First-principles data

formula	symmetry	case	theory	result
Sc7Sb	Fm-3m	-	r2SCAN	net spin moment 0.39 μB per atom
ErSnO	P4/nmm	-	PBEsol	net spin moment 0.92 μB per atom
rhombohedral Sn4IrNi2	R-3m, #166	-	r2SCAN	resistivity × MFP, worst axis 23.0 ×10⁻¹⁶ Ω m²
C9H8N2O	P21	-	r²SCAN+rVV10	electron effective mass m* 5.70 m_0
rhombohedral V2HfC2	R-3m, #166	-	SevenNet-l3i5 (machine-learned potential)	elastic constant C44 87.51 GPa; Poisson's ratio from the Hill-averaged bulk and shear moduli 0.254; aggregate compressional wave velocity VP 5.974 km s⁻¹; polycrystalline shear wave velocity 3.432 km s⁻¹; Debye temperature (elastic) 498.9 K
orthorhombic Zn2Pt	Immm, #71	-	r2SCAN	smallest zinc–zinc separation d_min 2.67 Å; first-neighbor distance r(Pt–Zn) 2.68 Å
monoclinic C38H22	P2_1/c, #14	at 0.5 GPa	r2SCAN	mh* (harmonic average over directions) 2.853 m_0
monoclinic TcRb3Cl7	Cm, #8	-	r²SCAN+rVV10	volume per atom 30.6 Å^3/atom